We ran r2SCAN+rVV10 on ZrS2 monolayer/ZrSiSe and found that its energy per unit area to separate the interface into unrelaxed slabs is 0.262 J/m², its vertical distance between the monolayer and the surface is 3.303 Å, its WF of the contact is 4.905 eV and its vacuum-level shift ΔE_vac upon sheet adsorption is 0.428 eV.